According to r2SCAN+rVV10, Ca3Cu2O4I2 (I4/mmm) has a conventional cell volume (Z = 2) of 384.8 Å³.
According to PET-MAD-S 1.6 (machine-learned potential), sodium silver hafnium sulfide (NaAg3HfS4) (P-43m) has a conventional cell volume (9 atoms) of 230.3 Å³.
At the PET-MAD-S 1.6 (machine-learned potential) level, copper tin germanide (Cu6SnGe) (Pmm2) shows a conventional cell volume of 105.5 Å³ and a number of atoms in the cell of 8.
At the r2SCAN meta-GGA level, RhGa6 (Ccce) shows a conventional cell volume of 467.9 Å³, a number of formula units Z of 4 and a volume per atom of 16.71 Å³.
According to r2SCAN meta-GGA, titanium zinc boride (Ti2ZnB2) (P-6m2) has a conventional cell volume of 59.60 Å³, a number of atoms in the cell of 5 and a volume per atom of 11.92 Å³.
According to MACE-MPA-0 (machine-learned potential), V3Mo intermetallic (Immm) has a conventional cell volume of 112.3 Å³ and a number of formula units Z of 2.
At the HSE06 hybrid DFT level, In2BP3O12 (P63/m) shows a conventional cell volume (36 atoms) of 460.8 Å³.
According to r2SCAN meta-GGA, RbBiIF3 (C2/m) has a conventional cell volume (Z = 4) of 583.4 Å³.
At the r2SCAN meta-GGA level, RhPtZn intermetallic (Pm) shows a conventional cell volume (6 atoms) of 84.36 Å³.
At the vdW-DF-cx level, strontium calcium selenide (SrCa4Se5) (I4/mmm) shows a conventional cell volume of 529.0 Å³ and a number of formula units Z of 2.
According to r2SCAN meta-GGA, yttrium ruthenium oxide (Y3RuO7) (C2221) has a conventional cell volume of 568.0 Å³ and a number of formula units Z of 4.
At the DFT (PBEsol) level, manganese tungstate (P2/c) shows a conventional cell volume (12 atoms) of 134.7 Å³ and a volume per atom of 11.22 Å³.
At the r2SCAN+U level, Co7GeF16 (Pm) shows a conventional cell volume of 289.7 Å³, a number of atoms in the cell of 24 and a volume per atom of 12.07 Å³.
At the r2SCAN meta-GGA level, Lu2B4O9 (P-1) shows a conventional cell volume of 267.9 Å³ and a number of formula units Z of 2.
At the PET-OMAD-S (machine-learned potential) level, Ti2AuAgAl2 (P-6m2) shows a conventional cell volume (6 atoms) of 96.00 Å³.
At the r2SCAN meta-GGA level, silver niobium oxide (Ag2Nb8O21) (C2/m) shows a conventional cell volume of 703.6 Å³ and a number of atoms in the cell of 62.